DFT results

Formula, Symmetry, Theory, Result
CuLi₂AsO₄, Pc, r²SCAN, cell volume (16 atoms) 174.4 Å³; volume per atom 10.90 Å³
TiHfI₈, C2, PBE+D3(BJ), cell volume 751.0 Å³; number of formula units Z 2; volume per atom 37.55 Å³
ilmenite (FeTiO₃), -, PET-OMat-S (machine-learned potential), "cell volume (hexagonal axes, 30 atoms) 327.7 Å³"
La2MgPd2, P4/mbm, r²SCAN, cell volume 250.5 Å³; number of atoms in the cell 10